Simulation summary

| crystal | symmetry | theory | remark | result |
|---|---|---|---|---|
| LuAl2GaO6 | Cm | MACE-MPA-0+D3(BJ) (machine-learned potential) | - | unit cell volume (20 atoms) 224.0 Å³ |
| Al4BNSb4 | R3m | r²SCAN+SOC | - | unit cell volume (hexagonal axes, Z = 3) 689.5 Å³ |
| CaYMn2O6 | P2_1/m | r²SCAN+U | - | unit cell volume 216.4 Å³; number of atoms in the cell 20 |
| IrMn | P4/mmm | DFT (LDA) | - | unit cell volume (Z = 1) 24.59 Å³ |
| BaB5C | P4mm | DFT-PBE | - | unit cell volume 72.66 Å³; number of formula units Z 1 |
| LiNbWO6 | P-421m | DFT (r2SCAN) | - | unit cell volume (Z = 2) 203.4 Å³ |
| SrPd2As2 | I4/mmm | DFT (r2SCAN) | - | unit cell volume 199.3 Å³; number of atoms in the cell 10 |
| NbTaC2 | R-3m | PET-OMAD-S (machine-learned potential) | - | unit cell volume (hexagonal axes) 131.9 Å³; number of formula units Z 3 |
| Y3Ti3O8Se2 | P2_1/m | r²SCAN+U | - | unit cell volume 460.5 Å³; number of atoms in the cell 32 |
| C14H13AgF6N5P | P-1 | r²SCAN+rVV10 | - | unit cell volume 816.8 Å³; number of formula units Z 2 |
| MoCl3 (molybdenum(III) chloride) | R-3c | DFT (LDA) | not the ground state; doubtful | unit cell volume (hexagonal axes) 467.2 Å³; number of atoms in the cell 24; volume per atom 19.47 Å³ |
| ScPt2In | Fm-3m | PET-MAD-S 1.6 (machine-learned potential) | - | unit cell volume 280.7 Å³; number of formula units Z 4 |
| C13H9MnNO5 | Imma | r²SCAN+rVV10 | - | unit cell volume (116 atoms) 1293 Å³ |
| Ba2NiPt4Sn3 | P-4m2 | DFT (r2SCAN) | - | unit cell volume 232.5 Å³; number of atoms in the cell 10; volume per atom 23.25 Å³ |
| TaWRu4Rh2 | C2/m | r²SCAN+SOC | - | unit cell volume 228.1 Å³; number of formula units Z 2 |
| BaRuIrGe2 | I-4m2 | DFT-PBEsol | - | unit cell volume 201.4 Å³; number of atoms in the cell 10; volume per atom 20.14 Å³ |
| CuAgGaAlTe4 | C2 | DFT-PBEsol | - | unit cell volume (16 atoms) 452.4 Å³; volume per atom 28.28 Å³ |
| V2Ir3Cd | P4/mmm | DFT-PBEsol | - | unit cell volume (6 atoms) 86.79 Å³ |
| NpSn3 | Pm-3m | DFT (r2SCAN) | - | unit cell volume (4 atoms) 102.6 Å³ |
| Cd2Zn3O5 | I-4m2 | GAM | - | unit cell volume 291.5 Å³; number of formula units Z 2 |
| Ba3SnO5 | P-43m | MS2 | - | unit cell volume 185.9 Å³; number of formula units Z 1; volume per atom 20.65 Å³ |
| TiGe | F-43m | DFT-PBE | - | unit cell volume (Z = 4) 199.2 Å³ |
| Ca2MgIn6 | P-3m1 | DFT (r2SCAN) | - | unit cell volume (Z = 1) 237.7 Å³; volume per atom 26.41 Å³ |
| ZrRhBi | P6_3mc | DFT (r2SCAN) | - | unit cell volume (48 atoms) 1049 Å³ |
| ordered Hf0.5Zr0.5S2 | P2/m | r²SCAN+D3(BJ) | - | unit cell volume 273.6 Å³; number of atoms in the cell 12 |
| LiH3N3C3O3Cl | R3m | DFT (r2SCAN) | - | unit cell volume (hexagonal axes, Z = 3) 482.2 Å³ |
| ordered Hf0.75Zr0.25 | Pmm2 | DFT (r2SCAN) | - | unit cell volume (4 atoms) 90.56 Å³ |
| SrRh3Sn2 | P6mm | PET-OMat-S (machine-learned potential) | - | unit cell volume 125.7 Å³; number of atoms in the cell 6 |
| TaTi2W3Al2 | C2 | EAM (force field) | - | unit cell volume (Z = 2) 279.0 Å³ |
| SnSi3C2Ge2 | P3m1 | DFT (r2SCAN) | - | unit cell volume (8 atoms) 136.0 Å³; volume per atom 17.01 Å³ |
| MgCuSi | Imm2 | DFT (r2SCAN) | - | unit cell volume 180.8 Å³; number of formula units Z 4 |
| YAgAl | P-62m | DFT-PBEsol | - | unit cell volume 185.9 Å³; number of formula units Z 3; volume per atom 20.66 Å³ |